DFT results

Within r2SCAN+rVV10, C3HI2NS (P21/c) is found to have an electron effective mass m* of 2.40 m0.
Within r2SCAN, Ba<sub>2</sub>PuNbO<sub>6</sub> (C2/m, monoclinic) is found to have an electron effective mass m* of 0.63 m0.
Within r2SCAN, Rb3KAs2O5 (Cm) is found to have an electron effective mass m* of 1.80 m0.
CaSn<sub>2</sub>S<sub>3</sub> (I4/mmm, tetragonal) was studied in r2SCAN, where its electron effective mass m* equals 0.23 m0.
Mg6NiO8 (Fm-3m) was studied in r2SCAN+U, where its electron effective mass m* equals 1.10 m0.
Within r2SCAN, zeolite Li-ABW (LiAlSiO<sub>4</sub>·H<sub>2</sub>O) is found to have an electron effective mass m* of 0.52 m0.
A 2D sheet of MoTe<sub>2</sub> (P-6m2, hexagonal) (2-layer) was studied in HSE12, where its electron effective mass m* equals 0.44 m0.
Ca<sub>2</sub>ScIn<sub>3</sub>O<sub>8</sub> (Cm, monoclinic) was studied in PBEsol, where its electron effective mass m* equals 0.34 m0.
Within r2SCAN+rVV10, C<sub>15</sub>H<sub>11</sub>IO<sub>4</sub> (P-1, triclinic) is found to have an electron effective mass m* of 11.00 m0.
Within r2SCAN+rVV10, Fr<sub>2</sub>TlYCl<sub>6</sub> (Fm-3m, cubic) is found to have an electron effective mass m* of 1.00 m0.
Cs<sub>3</sub>ScSe<sub>3</sub> (C2/m, monoclinic) was studied in r2SCAN+rVV10, where its electron effective mass m* equals 2.20 m0.
Within PBEsol+D3(BJ), TlRbSe (F-43m, cubic) is found to have an electron effective mass m* of 0.54 m0.
SrS<sub>3</sub> (Aea2, orthorhombic) (ε<sub>biax</sub> = -2.4% in the (001) plane) was studied in r2SCAN (remark: doubtful: two programs disagree under PBEsol), where its electron effective mass m* equals 0.79 m0.
Within LAK, Cs<sub>3</sub>HF<sub>2</sub> (P-3m1, trigonal) is found to have an electron effective mass m* of 0.50 m0.
InGa2As2Sb (I-4m2) was studied in HSE06, where its electron effective mass m* equals 0.03 m0.
Within r2SCAN+rVV10, AuSbCl<sub>6</sub> (P-1, triclinic) is found to have an electron effective mass m* of 0.92 m0.
Within r2SCAN+rVV10, Rb<sub>3</sub>BeCl<sub>5</sub> (I4/mcm, tetragonal) is found to have an electron effective mass m* of 0.41 m0.
Within r2SCAN, Cd3(PO4)2 (P21/c) is found to have an electron effective mass m* of 0.41 m0.
Within r2SCAN, SrPb<sub>2</sub>HgF<sub>8</sub> (Pmmm, orthorhombic) is found to have an electron effective mass m* of 0.94 m0.
Within r2SCAN, CeCuSbH (P3m1, trigonal) is found to have an electron effective mass m* of 3.60 m0.
Within r2SCAN, TlPb<sub>2</sub>BrF<sub>4</sub> (P4/mmm, tetragonal) is found to have an electron effective mass m* of 0.46 m0.
Within r2SCAN+U, MnAu<sub>2</sub>F<sub>8</sub> (P2<sub>1</sub>/c, monoclinic) is found to have an electron effective mass m* of 2.20 m0.
Within r2SCAN, GaAl<sub>4</sub>Sb<sub>5</sub> (Cm, monoclinic) is found to have an electron effective mass m* of 0.22 m0.
Within r2SCAN+D4, Al<sub>4</sub>Se<sub>3</sub>S<sub>3</sub> (Cm, monoclinic) (remark: doubtful) is found to have an electron effective mass m* of 0.41 m0.
CaAl2SiGeO8 (P3) was studied in LDA, where its electron effective mass m* equals 0.47 m0.
Within r2SCAN+rVV10, C<sub>13</sub>H<sub>18</sub>N<sub>2</sub>O<sub>6</sub> (P-1, triclinic) is found to have an electron effective mass m* of 4.70 m0.
Ca<sub>2</sub>SeF<sub>2</sub> (I4/mmm, tetragonal) was studied in PBEsol, where its electron effective mass m* equals 0.52 m0.
Within r2SCAN+rVV10, Rb3CePu2S6 (C2/m) is found to have an electron effective mass m* of 15.00 m0.
Within r2SCAN+rVV10, Tl<sub>3</sub>Bi<sub>2</sub>CrS<sub>6</sub> (C2/m, monoclinic) is found to have an electron effective mass m* of 0.81 m0.
Zn<sub>3</sub>InAlO<sub>6</sub> (R3m, rhombohedral) was studied in r2SCAN, where its electron effective mass m* equals 0.29 m0.
Within HSE06+D3, cubic perovskite LaGaO<sub>3</sub> is found to have an electron effective mass m* of 0.47 m0.
Within r2SCAN, Ag2CuPtO4 (P2/m) is found to have an electron effective mass m* of 0.73 m0.